Simulation summary

We ran r²SCAN on cubic Mg4ScY in F-43m, No. 216 and found that its reflectance trough wavelength is 650 nm and its reflectivity at the dip is 45 %.